Simulation summary

Task: estimate the PBE+U result for FeLaSr3O6 (R-3c, no. 167).
Answer: volume of the conventional unit cell (hexagonal axes, 66 atoms) 1013 Å³

Q: What does r2SCAN meta-GGA give for RbSbSO4F2 (Pna21, no. 33)?
A: The conventional cell volume is 581.0 Å³ and the number of atoms in the cell is 36.

Task: estimate the PBE+D3 result for Cd3F2Cl4 (I4/mmm).
Answer: unit cell volume (Z = 2) 501.6 Å³

Q: What does MACE-MPA-0 (machine-learned potential) give for HfFe2BaO6 (P4/mmm, no. 123)?
A: The conventional cell volume is 119.8 Å³ and the number of atoms in the cell is 10.